Simulation summary

[rSCAN] CsLiSe (P4/nmm): unit-cell volume (Z = 2) = 175.7 Å³, volume per atom = 29.28 Å³
[DFT-HSE06] Cu₂ZnGeSeSTe₂ (Cm): volume of the unit cell (Z = 2) = 381.5 Å³
[PET-OMat-S+D3(BJ) (machine-learned potential)] ordered CoPSe₀.₂₅S₀.₇₅ (R3): volume of the conventional unit cell (hexagonal axes, 36 atoms) = 471.0 Å³
[DFT-PBEsol] AgAlO₂ (R-3m): conventional cell volume (hexagonal axes) = 124.9 Å³, number of formula units Z = 3
[PET-MAD-S 1.6 (machine-learned potential)] In₃Al₂SbAs₄ (R3m): volume of the unit cell (hexagonal axes) = 818.7 Å³, number of formula units Z = 3
[DFT-r2SCAN] Mg4PdCu3 (P4/mmm): cell volume V (Z = 1) = 122.8 Å³
[SevenNet-0 (machine-learned potential)] Co₃Ni (P-6m2): conventional cell volume = 43.18 Å³, number of atoms in the cell = 4
[PET-OMat-S (machine-learned potential)] ordered Mn₈Sn₀.₅Ge₀.₅ (C2/m): volume of the unit cell = 414.8 Å³, number of atoms in the cell = 36
[DFT-PBEsol] V6Mo3AlZn2 (Immm): unit cell volume (Z = 2) = 329.2 Å³, volume per atom = 13.72 Å³
[DFT (LDA)] hexagonal Na₃P (P6₃/mmc): unit cell volume = 174.2 Å³, number of formula units Z = 2, volume per atom = 21.78 Å³
[DFT-PBEsol] PuZn2 (Fd-3m): unit-cell volume = 424.5 Å³, number of formula units Z = 8, volume per atom = 17.69 Å³
[DFT-r2SCAN] Ni₂Cu₇ (P-31m): volume of the conventional unit cell (Z = 1) = 100.4 Å³
[DFT-PBEsol] Au₄AgIn (Cmmm): conventional cell volume (12 atoms) = 211.7 Å³
[DFT-PBEsol] AgTeS (P213): volume of the unit cell = 274.0 Å³, number of atoms in the cell = 12
[DFT-r2SCAN] Li₃AlP₂ (Cmce): unit cell volume = 781.9 Å³, number of formula units Z = 8
[DFT-PBE] In₂GaAlSb₄ (Cm): unit-cell volume = 532.0 Å³, number of formula units Z = 2
[DFT-PBEsol] PbCd4Se5 (I-4): unit-cell volume (Z = 2) = 602.4 Å³
[DFT-PBEsol] LaO2 (C2/m): volume of the conventional unit cell = 180.8 Å³, number of formula units Z = 4
[r2SCAN+rVV10] CoNbO₃ (R-3) (remark: not the ground state): conventional cell volume (hexagonal axes, Z = 6) = 326.1 Å³
[DFT-r2SCAN] K₂ZrTeO₆ (Fm-3m): unit-cell volume (Z = 4) = 520.0 Å³, volume per atom = 13.00 Å³
[r2SCAN+rVV10] ordered InAs₀.₂₅P₀.₇₅ (I-42m): volume of the unit cell (16 atoms) = 417.8 Å³, volume per atom = 26.11 Å³
[DFT-HSE06] Sc₄ZnAuAg₆ (I4mm): cell volume V = 444.8 Å³, number of formula units Z = 2
[DFT-r2SCAN] Ba6Ni25S27 (Pm-3m): cell volume = 1006 Å³, number of atoms in the cell = 58, volume per atom = 17.35 Å³
[DFT-r2SCAN] TiNbWIr (F-43m): unit cell volume (Z = 4) = 253.0 Å³
[DFT-r2SCAN] half-Heusler TiFeTe: volume of the conventional unit cell (Z = 4) = 199.7 Å³
[DFT-r2SCAN] BeBC (P-3m1): cell volume (6 atoms) = 39.36 Å³
[DFT-PBEsol] Cs₃Bi (Fm-3m): cell volume = 776.0 Å³, number of formula units Z = 4
[N12] MgLaPt₂P₂ (P-3m1): volume of the unit cell = 106.5 Å³, number of formula units Z = 1
[r2SCAN+rVV10] Mg₁₂SbTe₁₀I (Pmm2): unit cell volume (24 atoms) = 799.0 Å³
[r2SCAN+rVV10] LiCaAs (Pnma): conventional cell volume (Z = 4) = 242.8 Å³, volume per atom = 20.23 Å³
[PET-MAD-S 1.6 (machine-learned potential)] Ga₂Te₃ (Imm2): unit cell volume = 319.5 Å³, number of formula units Z = 2
[DFT-PBEsol] TiNbRu₂ (P4/mmm): volume of the conventional unit cell = 58.98 Å³, number of formula units Z = 1